Computed values

Task: estimate the HSE06+D3(BJ) result for TaPd₃TeSe₇ (space group Pm) (under uniaxial strain of +2.4% in the [001] direction, other dimensions fixed).
Answer: calculated band gap 0.0 eV

Task: estimate the r2SCAN+rVV10 result for C12H8N2O6U (space group Cc).
Answer: magnetic moment 0.0 μ_B/atom

Q: What does r2SCAN meta-GGA give for lanthanum calcium borate (space group C2)?
A: The index of refraction (polarization at polar angle 49° from z, azimuth 180° from x) is 1.701, the refractive index for light polarized along the b axis is 1.701 and the index of refraction (polarization at polar angle 41° from z, azimuth 0° from x) is 1.759.

Task: estimate the r2SCAN+rVV10 result for a-Ga₀.₂₉Sb₀.₁₈Se₀.₂₉S₀.₂₄ (remark: a learned potential made the glass).
Answer: average Ga Born effective charge Z* 2.65 e, average S Born effective charge Z* -2.19 e, average Sb Born effective charge Z* 1.67 e and average Se Born effective charge Z* -1.88 e

Task: estimate the r2SCAN meta-GGA result for Pd₆NiMn₂ (space group Fmmm).
Answer: C44 84.8 GPa, C55 87.6 GPa and C66 93.7 GPa

Q: What does r2SCAN meta-GGA give for TaRh₂Ge (space group Cmcm)?
A: The Rh-site Vzz is 5.28 ×10²¹ V/m², the quadrupole asymmetry parameter for rhodium is 0.44, the Ta-site Vzz is 15.6 ×10²¹ V/m², the quadrupole asymmetry parameter for tantalum is 0.11, the magnitude of e²qQ/h at the Ta site is 1193 MHz and the highest nuclear quadrupole resonance frequency of tantalum is 255 MHz.

Task: estimate the r2SCAN meta-GGA result for ScCuSrS₃ (space group Cmcm).
Answer: magnitude of e²qQ/h at the Cu site 4.68 MHz, highest nuclear quadrupole resonance frequency of copper 2.59 MHz, Sc-site Vzz 0.76 ×10²¹ V/m², quadrupole asymmetry parameter for scandium 0.13, magnitude of e²qQ/h at the Sc site 4.05 MHz and highest nuclear quadrupole resonance frequency of scandium 0.867 MHz

Q: What does r2SCAN + SOC give for AgGe2As3 (space group Cc) (remark: The undoped crystal's own electrons and holes change the coefficient by 10 μV/K or more up to 10²⁰ per cm³ at 300 K, up to 10²⁰ at 600 K and up to 10²¹ at 900 K, and the second set's often at heavier doping and lower temperature too. Those values, of which some even have their sign reversed, hang on the overlap, and on giving electrons and holes the same relaxation time. r2SCAN can close a real gap. HSE06 gives these bands no gap)?
A: The intrinsic Seebeck coefficient at 300 K is 17 uV/K, the intrinsic Seebeck coefficient at 600 K is 8 uV/K and the intrinsic Seebeck coefficient at 900 K is -12 uV/K.

Q: What does r2SCAN+rVV10 with HSE06 band edges give for a strontium-for-silver substitution in kesterite SnZnCuAgSe₄ (at the defect's most favorable μ limit)?
A: The formation energy at the VBM for charge state +1 is 1.24 eV, the formation energy at the VBM for charge state 0 is 2.02 eV and the formation energy at the VBM for charge state -1 is 3.44 eV.

Task: estimate the r2SCAN meta-GGA result for the (001) surface of BaMgSi (space group Pnma) (ending in Ba over Si).
Answer: mean in-plane tensile surface stress 1.7 N/m

Task: estimate the r2SCAN meta-GGA result for Pt8Ge (space group I4/mmm).
Answer: platinum 5d occupation number per atom 9.0, band center ε_5d − EF of occupied Pt states -3.44 eV, germanium 4s occupation number per atom 1.5, band center ε_4s − EF of occupied Ge states -9.57 eV, germanium 4p occupation number per atom 2.6 and band center ε_4p − EF of occupied Ge states -5.41 eV

Task: estimate the r2SCAN+U result for barbosalite (Fe₃P₂O₁₀H₂) (absolute temperature 300 K).
Answer: cutoff frequency for 50% of the phonon heat transport 71 cm⁻¹ and cutoff frequency for 90% of the phonon heat transport 183 cm⁻¹

Q: What does DFT (PBEsol) give for infinite-layer NiYO₂?
A: The ΔHf is -2.2 eV atom⁻¹.

Task: estimate the r2SCAN+rVV10 result for AlHg₂RbSe₄ (space group I222).
Answer: convex hull distance ΔE_hull 23 meV/atom, cohesive energy of the solid 2.89 eV atom⁻¹, mass density 5.82 g/cm^3 and formation energy per atom including spin-orbit coupling -0.786 eV atom⁻¹

Q: What does HSE06 hybrid DFT give for Ni3PdO6 (space group R3)?
A: The calculated minimum direct energy gap is 1.69 eV.

Q: What does r2SCAN meta-GGA give for VPt2 on AlGaAs2(001)?
A: The interface energy E_int is 0.74 J/m^2.

Task: estimate the r2SCAN meta-GGA result for the palladium silicide/gallium antimonide (110) metal-semiconductor junction.
Answer: interface energy E_int 0.566 J/m^2

Task: estimate the HSE06 hybrid DFT result for a-Mg₀.₅₂Al₀.₃₄Si₀.₁₄O₁.₃₁ (remark: a learned potential made the glass).
Answer: calculated Eg (with band tails) 4.795 eV

Task: estimate the r2SCAN+rVV10 result for ordered W₀.₅Mo₀.₅Se₂ (space group P-3m1).
Answer: hole effective mass in the ab plane 0.82 m0 and hole effective mass along [001] 7.1 m0

Task: estimate the r2SCAN meta-GGA result for Ti₅C₄O (space group C2/m).
Answer: position of the reflectivity dip 660 nm and dip reflectance 36 %

Q: What does r2SCAN+rVV10 give for InAg₃Ba₂Sb₄ (space group P-4m2)?
A: The unscreened free-electron (Drude) plasma energy is 4.48 eV, the lowest of the three principal unscreened plasma energies is 0.43 eV, the ħω of the lowest plasmon is 11.02 eV, the solar absorptance of an opaque sample is 49 %, the T_vis of a 10 nm film is 29 % and the hyperbolic window width is 0.72 eV.

Q: What does rVV10 give for C6H16Al2Cl4N2 (space group P-1) (at 1.5 GPa)?
A: The volume is 10 Å3/atom.

Task: estimate the r2SCAN+D3 result for amorphous Ge19Te81 (remark: a learned potential made the glass).
Answer: form. energy 0.072 eV atom⁻¹

Task: estimate the HSE06 hybrid DFT result for Lu₄PbBaO₈ (space group Amm2) (+3% (001) biaxial strain, out-of-plane dimension fixed).
Answer: calculated smallest direct gap 4.107 eV